Computed values

DFT-r2SCAN predicts that cubic SrB6 (space group Pm-3m) has an interband imaginary permittivity ε″ at 0.5 eV of 0.00, an interband imaginary permittivity ε″ at 0.75 eV of 0.00, an interband imaginary permittivity ε″ at 1 eV of 0.01, an interband imaginary permittivity ε″ at 1.25 eV of 0.02, an interband imaginary permittivity ε″ at 1.5 eV of 0.03 and an interband imaginary permittivity ε″ at 2 eV of 0.20.

r2SCAN+SOC gives holes in monoclinic SrTi(AsO4)2 (space group C2/m) a Seebeck coefficient at 900 K and a carrier concentration of 1e+18 cm⁻³ of 809 μV/K, a Seebeck coefficient at 900 K and a carrier concentration of 1e+19 cm⁻³ of 610 μV/K, a Seebeck coefficient at 900 K and a carrier concentration of 1e+20 cm⁻³ of 412 μV/K and a Seebeck coefficient at 900 K and a carrier concentration of 1e+21 cm⁻³ of 216 μV/K.

DFT-HSE06 gives monoclinic Ac5NpN6 (space group C2/m) a theoretical energy gap of 0.0 eV.

r2SCAN+rVV10 gives monoclinic Tl2CeMgSe4 (space group P2/m) a m_h* (6° from c*) of 0.32 m₀, an effective hole mass along a direction 6° from the a axis of 1.7 m₀ and a b-axis hole effective mass of 1.7 m₀.